{"formula": "A15 Mo3Pt", "xc": "HSE06", "calculated bandgap energy [eV]": 0.00, "measured": "band gap 0 eV (A15, a metal, no gap)"}